* Mg2 Pd1 Si1 (space group P6_3/mmc): r²SCAN imaginary part of the interband dielectric function at 3 eV 14, imaginary part of the interband dielectric function at 5 eV 6.1
* Cu3 Hf2 Sc3 (space group Immm): r²SCAN imaginary part of the interband dielectric function at 0.5 eV 79, imaginary part of the interband dielectric function at 0.75 eV 45, imaginary part of the interband dielectric function at 1 eV 28, imaginary part of the interband dielectric function at 1.25 eV 22, imaginary part of the interband dielectric function at 1.5 eV 20, imaginary part of the interband dielectric function at 2 eV 14
* Cu1 Ir2 Nb1 (space group I4/mmm): r²SCAN imaginary part of the interband dielectric function at 0.5 eV 59, imaginary part of the interband dielectric function at 0.75 eV 38, imaginary part of the interband dielectric function at 1 eV 38, imaginary part of the interband dielectric function at 1.25 eV 36, imaginary part of the interband dielectric function at 1.5 eV 29, imaginary part of the interband dielectric function at 2 eV 19
* alpha-WP2: r²SCAN imaginary part of the interband dielectric function at 3 eV 13, imaginary part of the interband dielectric function at 5 eV 21
* Bi2 La3 Se1 (space group Immm): r2SCAN+rVV10 imaginary part of the interband dielectric function at 3 eV 10, imaginary part of the interband dielectric function at 5 eV 8.5
* Fe1 Ga3 Sr2 (space group P6_3/mmc): r²SCAN imaginary part of the interband dielectric function at 0.5 eV 48, imaginary part of the interband dielectric function at 0.75 eV 49, imaginary part of the interband dielectric function at 1 eV 52, imaginary part of the interband dielectric function at 1.25 eV 38, imaginary part of the interband dielectric function at 1.5 eV 31, imaginary part of the interband dielectric function at 2 eV 15
* C1 Y2 Zn1 (space group P6_3/mmc): r²SCAN imaginary part of the interband dielectric function at 3 eV 7.2, imaginary part of the interband dielectric function at 5 eV 4.9
* Ba2 Pt3 Si4 Zn1 (space group P-4m2): r²SCAN imaginary part of the interband dielectric function at 3 eV 6.7, imaginary part of the interband dielectric function at 5 eV 7.2
* Ir1 Rh3 Si4 Y2 (space group P-4m2): r²SCAN imaginary part of the interband dielectric function at 0.5 eV 58, imaginary part of the interband dielectric function at 0.75 eV 48, imaginary part of the interband dielectric function at 1 eV 35, imaginary part of the interband dielectric function at 1.25 eV 22, imaginary part of the interband dielectric function at 1.5 eV 17, imaginary part of the interband dielectric function at 2 eV 13
* Pd4SiP (space group Pnma): r²SCAN imaginary part of the interband dielectric function at 0.5 eV 63, imaginary part of the interband dielectric function at 0.75 eV 41, imaginary part of the interband dielectric function at 1 eV 31, imaginary part of the interband dielectric function at 1.25 eV 29, imaginary part of the interband dielectric function at 1.5 eV 25, imaginary part of the interband dielectric function at 2 eV 19
* As1 S2 Si1 Y4 (space group P2/m): r²SCAN imaginary part of the interband dielectric function at 0.5 eV 1.7, imaginary part of the interband dielectric function at 0.75 eV 1.1, imaginary part of the interband dielectric function at 1 eV 2.2, imaginary part of the interband dielectric function at 1.25 eV 3.8, imaginary part of the interband dielectric function at 1.5 eV 6.9, imaginary part of the interband dielectric function at 2 eV 7.8
* Al2 Ba1 Ni3 (space group P6/mmm): r²SCAN imaginary part of the interband dielectric function at 3 eV 11, imaginary part of the interband dielectric function at 5 eV 6.7
* In8 Li4 Sr1 (space group I4/mmm): r²SCAN imaginary part of the interband dielectric function at 0.5 eV 111, imaginary part of the interband dielectric function at 0.75 eV 63, imaginary part of the interband dielectric function at 1 eV 52, imaginary part of the interband dielectric function at 1.25 eV 50, imaginary part of the interband dielectric function at 1.5 eV 33, imaginary part of the interband dielectric function at 2 eV 22
* Ag1 C1 Ti3 (space group Pm-3m): r²SCAN imaginary part of the interband dielectric function at 3 eV 10, imaginary part of the interband dielectric function at 5 eV 7.4
* CaSc3Ga4 (space group P4/mmm): r²SCAN imaginary part of the interband dielectric function at 0.5 eV 7.1, imaginary part of the interband dielectric function at 0.75 eV 14, imaginary part of the interband dielectric function at 1 eV 26, imaginary part of the interband dielectric function at 1.25 eV 31, imaginary part of the interband dielectric function at 1.5 eV 30, imaginary part of the interband dielectric function at 2 eV 24
* In2 Pd3 Sr1 (space group P6_3/mmc): r²SCAN imaginary part of the interband dielectric function at 3 eV 6.7, imaginary part of the interband dielectric function at 5 eV 4.0
* Ge1 Ni4 Sb3 Sr2 (space group P-4m2): r²SCAN imaginary part of the interband dielectric function at 0.5 eV 62, imaginary part of the interband dielectric function at 0.75 eV 31, imaginary part of the interband dielectric function at 1 eV 27, imaginary part of the interband dielectric function at 1.25 eV 15, imaginary part of the interband dielectric function at 1.5 eV 12, imaginary part of the interband dielectric function at 2 eV 9.0
* B4 Ca2 Ir3 Rh3 (space group P2/m): r²SCAN imaginary part of the interband dielectric function at 0.5 eV 31, imaginary part of the interband dielectric function at 0.75 eV 27, imaginary part of the interband dielectric function at 1 eV 24, imaginary part of the interband dielectric function at 1.25 eV 18, imaginary part of the interband dielectric function at 1.5 eV 15, imaginary part of the interband dielectric function at 2 eV 15
* C1 I5 Y4 (space group C2/m): r2SCAN+rVV10 imaginary part of the interband dielectric function at 0.5 eV 2.1, imaginary part of the interband dielectric function at 0.75 eV 1.8, imaginary part of the interband dielectric function at 1 eV 1.4, imaginary part of the interband dielectric function at 1.25 eV 9.0, imaginary part of the interband dielectric function at 1.5 eV 4.6, imaginary part of the interband dielectric function at 2 eV 4.9
* In3 Ni2 Sr3 (space group Cmcm): r²SCAN imaginary part of the interband dielectric function at 0.5 eV 86, imaginary part of the interband dielectric function at 0.75 eV 48, imaginary part of the interband dielectric function at 1 eV 31, imaginary part of the interband dielectric function at 1.25 eV 19, imaginary part of the interband dielectric function at 1.5 eV 15, imaginary part of the interband dielectric function at 2 eV 13
* Sc4 Se3 Sn1 (space group I4/mmm): r²SCAN imaginary part of the interband dielectric function at 0.5 eV 13, imaginary part of the interband dielectric function at 0.75 eV 6.1, imaginary part of the interband dielectric function at 1 eV 6.6, imaginary part of the interband dielectric function at 1.25 eV 6.6, imaginary part of the interband dielectric function at 1.5 eV 8.0, imaginary part of the interband dielectric function at 2 eV 11
* La2 Mg6 Y1 (space group P6/mmm): r²SCAN imaginary part of the interband dielectric function at 3 eV 7.4, imaginary part of the interband dielectric function at 5 eV 4.7
* Ag3 Ba2 Ga1 Zn4 (space group P-4m2): r²SCAN imaginary part of the interband dielectric function at 0.5 eV 89, imaginary part of the interband dielectric function at 0.75 eV 61, imaginary part of the interband dielectric function at 1 eV 43, imaginary part of the interband dielectric function at 1.25 eV 35, imaginary part of the interband dielectric function at 1.5 eV 28, imaginary part of the interband dielectric function at 2 eV 15
* Co1 Cu1 Sc1 Si2 (space group I-4m2): r²SCAN imaginary part of the interband dielectric function at 0.5 eV 37, imaginary part of the interband dielectric function at 0.75 eV 39, imaginary part of the interband dielectric function at 1 eV 28, imaginary part of the interband dielectric function at 1.25 eV 23, imaginary part of the interband dielectric function at 1.5 eV 19, imaginary part of the interband dielectric function at 2 eV 16
* Sc4RuPt2 (space group R-3m): r²SCAN imaginary part of the interband dielectric function at 0.5 eV 13, imaginary part of the interband dielectric function at 0.75 eV 13, imaginary part of the interband dielectric function at 1 eV 22, imaginary part of the interband dielectric function at 1.25 eV 32, imaginary part of the interband dielectric function at 1.5 eV 32, imaginary part of the interband dielectric function at 2 eV 14
* La3 Ni4 Sn4 (space group Immm): r²SCAN imaginary part of the interband dielectric function at 0.5 eV 61, imaginary part of the interband dielectric function at 0.75 eV 40, imaginary part of the interband dielectric function at 1 eV 23, imaginary part of the interband dielectric function at 1.25 eV 18, imaginary part of the interband dielectric function at 1.5 eV 17, imaginary part of the interband dielectric function at 2 eV 11
* MgAu3Zn (space group P21/m): r²SCAN imaginary part of the interband dielectric function at 0.5 eV 89, imaginary part of the interband dielectric function at 0.75 eV 53, imaginary part of the interband dielectric function at 1 eV 38, imaginary part of the interband dielectric function at 1.25 eV 29, imaginary part of the interband dielectric function at 1.5 eV 21, imaginary part of the interband dielectric function at 2 eV 10
* Te2 Zn1 Zr6 (space group P-62m): r²SCAN imaginary part of the interband dielectric function at 0.5 eV 42, imaginary part of the interband dielectric function at 0.75 eV 59, imaginary part of the interband dielectric function at 1 eV 40, imaginary part of the interband dielectric function at 1.25 eV 40, imaginary part of the interband dielectric function at 1.5 eV 29, imaginary part of the interband dielectric function at 2 eV 22
* Au4 Sc1 Y1 Zn2 (space group R-3m): r²SCAN imaginary part of the interband dielectric function at 3 eV 8.0, imaginary part of the interband dielectric function at 5 eV 7.5
* Eu1 In2 (space group P6_3/mmc): r²SCAN imaginary part of the interband dielectric function at 0.5 eV 18, imaginary part of the interband dielectric function at 0.75 eV 20, imaginary part of the interband dielectric function at 1 eV 17, imaginary part of the interband dielectric function at 1.25 eV 17, imaginary part of the interband dielectric function at 1.5 eV 22, imaginary part of the interband dielectric function at 2 eV 45
* Au1 Co2 Te4 (space group Fd-3m): r²SCAN imaginary part of the interband dielectric function at 3 eV 12, imaginary part of the interband dielectric function at 5 eV 7.3
* Ag1 Cu1 Se4 Tl2 (space group I-4): r2SCAN+rVV10 imaginary part of the interband dielectric function at 3 eV 4.3, imaginary part of the interband dielectric function at 5 eV 6.3